First-principles data

tetragonal Sn2AuAgBa [#119] was studied in DFT (r2SCAN), where its Ba-site V_zz equals 0.40 ×10²¹ V/m², its η of the EFG at Ba equals 0.00, its absolute value of the nuclear quadrupole coupling constant of barium equals 2.26 MHz, its highest ν_NQR(Ba) equals 1.13 MHz, its Ag-site V_zz equals -1.95 ×10²¹ V/m² and its η of the EFG at Ag equals 0.00. Within r2SCAN+rVV10, tetragonal PtBa2SbN [#123] is found to have a distance between the nearest platinum and nitrogen atoms of 1.88 Å, a distance between the nearest barium and nitrogen atoms of 3.01 Å and a distance between the nearest barium and antimony atoms of 3.55 Å. Within DFT (r2SCAN), m-zirconium dioxide is found to have a distance to the convex hull of 0.0 meV atom⁻¹, a cohesive energy of 7.53 eV per atom and a density of 5.78 g/cm3. Experiment gives it a cohesive energy of 7.59 eV per atom (atomization enthalpy at 298 K, from measured heats, thermochemical cycle) and a density of 5.89 g/cm³ (baddeleyite, specific gravity). Within HSE06 + spin-orbit coupling, n-type carriers in stannite-type CZTSe is found to have a maximum S²σ/τ at 300 K of 3.3 ×10¹⁰ W/(m K² s), a maximum S²σ/τ at 600 K of 11 ×10¹⁰ W/(m K² s) and a maximum S²σ/τ at 900 K of 21 ×10¹⁰ W/(m K² s).